GaB3Sb2As2 [#8]
functional: r²SCAN
unit cell volume (Z = 2): 288.6 Å³